We ran r2SCAN+rVV10 on monoclinic PuRb₃Sb₂Te₆ [C2/m] and found that its ΔE_hull is 3 meV atom⁻¹, its E_coh is 3.12 eV atom⁻¹, its ρ_calc is 5.56 g/cc and its DFT+SOC formation energy is -0.870 eV atom⁻¹.
When HfTi3C2Sb2 [P3m1] is calculated with DFT-r2SCAN, the ħω_p (intraband, unscreened) is 4.70 eV, the smallest principal value of unscreened ħω_p is 3.55 eV, the lowest plasmon energy is 19.11 eV, the localized surface plasmon resonance quality factor −ε1/ε2 at 633 nm is 0.17, the αs (opaque sample) is 43 % and the light transmittance τv of a 10 nm layer is 30 %.
We ran DFT-HSE06 on Li substituting for Mg in monoclinic Mg₆Se₅S [C2/m] (site 8j at 0.24 0.34 0.75) (remark: further charges may be stable) and found that its transition level ε(-1/0) measured from the VBM is 0.03 eV and its transition level ε(-1/0) measured down from the CBM is 2.75 eV.
When orthorhombic SnTi₂Y [Cmcm] is calculated with DFT-r2SCAN, the total magnetic moment per atom is 0.09 μB per atom.
We ran DFT-r2SCAN on tetragonal Pt₉PdCo₂ [P4/mmm] and found that its Drude plasma energy ħΩ_p is 5.02 eV, its Fermi velocity vF (rms) is 4.04 ×10⁵ m/s, its λ × ρ0 is 8.94 ×10⁻¹⁶ Ω m², its minimum unscreened plasma frequency is 4.30 eV, its max. plasma freq. is 5.34 eV and its ρλ along the most favorable axis is 8.03 ×10⁻¹⁶ Ω m².
We ran r2SCAN+SOC on HgCdS2 [R3m] (remark: The undoped crystal's own electrons and holes change the coefficient by 10 μV/K or more up to 10¹⁸ per cm³ at 600 K and up to 10¹⁹ at 900 K, and the second set's often at heavier doping and lower temperature too. Those values, of which some even have their sign reversed, hang on the gap, and on giving electrons and holes the same relaxation time. r2SCAN usually makes a gap too narrow. HSE06 gives these bands a gap of 1.11 eV) and found that its undoped thermopower at 300 K with ∇T along a is -650 μV K⁻¹, its undoped thermopower at 600 K with ∇T along a is -304 μV K⁻¹, its undoped thermopower at 900 K with ∇T along a is -190 μV K⁻¹, its undoped c-axis Seebeck coefficient at 300 K is -752 μV K⁻¹, its undoped c-axis Seebeck coefficient at 600 K is -346 μV K⁻¹ and its undoped c-axis Seebeck coefficient at 900 K is -219 μV K⁻¹.
When cubic Zn₃Ni₂Si [Fd3̄m] is calculated with DFT-r2SCAN, the n(Ni 3d) per atom summed over filled states is 9.0, the normalized first moment of the occupied Ni 3d projected density of states about EF is -2.49 eV, the n(Zn 3d) per atom summed over filled states is 10, the normalized first moment of the occupied Zn 3d projected density of states about EF is -7.70 eV, the n(Si 3p) per atom summed over filled states is 3.5 and the normalized first moment of the occupied Si 3p projected density of states about EF is -4.95 eV.
When Sn substituting for Ga in MAX-phase niobium gallium carbide (1 in 8) is calculated with r2SCAN+SOC, the energy of substitution is 0.48 eV.
When monoclinic Ni₂Ca₃As₄ [C2/m] is calculated with DFT-r2SCAN, the electronic DOS at the Fermi energy is 0.40 per eV per atom.
When hexagonal AlNb₂Sc₂C₂Br [P6₃/mmc] is calculated with DFT-r2SCAN, the incompressibility is 132 GPa.
We ran r2SCAN+rVV10 on the interface between Cd(0001) and MoB(112) and found that its interfacial cleavage energy is 1.88 J/m2, its adhesion energy Wad (capped at twice the metal's surface energy) is 0.92 J/m2, its equilibrium wetting angle θeq is 0 degrees and its film–substrate separation is 2.17 Å.
When orthorhombic CrCs₂I₂Cl₂ [Cmce] is calculated with r2SCAN+U+rVV10, the ΔEf is -1.64 eV atom⁻¹.
When cubic ZnCuRhMg [F4̄3m] is calculated with DFT-r2SCAN, the electronic DOS at the Fermi energy is 0.38 per eV per atom.
When BaCu2TiS4 [I222] is calculated with DFT-r2SCAN, the electron effective mass me* along the c direction is 0.95 m_0, the electron effective mass along [100] is 1.4 m_0 and the electron m* (∥ b) is 5.3 m_0.
When tetragonal Ni₂TaSi₂ [I4/mmm] is calculated with DFT-r2SCAN, the volume per atom is 12.6 Å^3/atom.
We ran r2SCAN+SOC on BaBi2O6 [Fddd] and found that its SOC-induced valence-band spin splitting is 0.00 meV, its spin-splitting parameter α of the valence band is 0.00 eV Å, its magnitude of the conduction-band spin splitting is 0.00 meV and its spin-splitting parameter α of the conduction band is 0.00 eV Å.
We ran DFT-r2SCAN on Hf4AuGeN2 [P-6m2] and found that its calculated VBM–CBM gap is 0.00 eV.
When orthorhombic rubidium beryllium phosphate [Pna2₁] is calculated with DFT-r2SCAN, the ΔE_hull is 0.0 meV atom⁻¹, the E_coh is 5.45 eV atom⁻¹ and the ρ_calc is 3.39 g/cc.
When Ca2GaSbN4 [Pmn21] is calculated with DFT-HSE06, the calculated direct gap Eg^dir is 2.15 eV.
We ran DFT-PBEsol on orthorhombic CrSnAgSe₃ [Cmcm] and found that its shear sound speed (polycrystalline) is 1.554 km/s and its θD from elastic constants is 183.7 K.
We ran DFT-r2SCAN on a tetragonal tungsten disilicide(103) slab and found that its E_surf is 2.57 J/m2.
We ran DFT-r2SCAN on Zr5Co2Au [I4/mcm] and found that its volume per atom is 19.0 Å^3/atom.
We ran DFT-r2SCAN on CaRh4Si2 [P42/mnm] and found that its spectral reflectance R(λ) at 450 nm is 61 %, its spectral reflectance R(λ) at 550 nm is 58 %, its spectral reflectance R(λ) at 633 nm is 56 % and its spectral reflectance R(λ) at 650 nm is 56 %.
We ran r2SCAN+rVV10 shifted to the HSE06 gap on Rb2SmHoTe4 [P2/m] and found that its long-wavelength refractive index is 2.48, its ε∞ is 6.17, its real part of the complex refractive index at 589 nm is 2.80, its birefringence Δn at long wavelengths is 0.162, its Δn at 589 nm is 0.303 and its direct absorption onset at α = 1 μm⁻¹ is 2.74 eV.